Simulation summary

rock-salt magnesium oxide was studied in the study of doping limits (r²SCAN, against HSE06's band edges), where its n-type doping limit below the conduction band minimum equals 0.57 eV and its VBM-referenced Fermi energy at the hole-doping limit equals 0.11 eV.
Within the study of doping limits (r²SCAN, against HSE06's band edges), LaGaSe2 (Pm) is found to have an n-type doping limit below the conduction band minimum of 0.11 eV.
Within the study of doping limits (r²SCAN, against HSE06's band edges), orthorhombic Zn2PtO4 (Imma, No. 74) is found to have an n-type doping limit below the conduction band minimum of 0.77 eV, a VBM-referenced Fermi energy at the hole-doping limit of 0.36 eV and a lower of the n-type and p-type doping limits of 0.36 eV.
Ca2Ga2Se2S3 (P-3m1) was studied in the study of doping limits (r²SCAN+rVV10, against HSE06's band edges), where its n-type doping limit below the conduction band minimum equals -0.73 eV and its VBM-referenced Fermi energy at the hole-doping limit equals 0.30 eV.
Within the study of doping limits (r²SCAN+rVV10, against HSE06's band edges), stannite CuZn2InSe4 is found to have an n-type doping limit below the conduction band minimum of 0.28 eV and a VBM-referenced Fermi energy at the hole-doping limit of 0.26 eV.
Within the study of doping limits (r²SCAN, against HSE06's band edges), SnGeO4 (P21/c) is found to have an n-type doping limit below the conduction band minimum of -1.67 eV.
Within the study of doping limits (r²SCAN, against HSE06's band edges), T2-MgAl2C2 is found to have an n-type doping limit below the conduction band minimum of 0.24 eV and a VBM-referenced Fermi energy at the hole-doping limit of -0.02 eV.
Within the study of doping limits (r²SCAN+rVV10, against HSE06's band edges), orthorhombic ordered ZnTe0.8S0.2 (Imm2, No. 44) is found to have an n-type doping limit below the conduction band minimum of 0.34 eV and a VBM-referenced Fermi energy at the hole-doping limit of -0.70 eV.
tetragonal La2Pd2O5 (P4_2/m, No. 84) was studied in the study of doping limits (r²SCAN, against HSE06's band edges), where its n-type doping limit below the conduction band minimum equals 0.615 eV and its VBM-referenced Fermi energy at the hole-doping limit equals 0.02 eV.
tetragonal Ba2ZrS4 (I4/mmm, No. 139) was studied in the study of doping limits (r²SCAN+rVV10, against HSE06's band edges), where its n-type doping limit below the conduction band minimum equals -1.395 eV.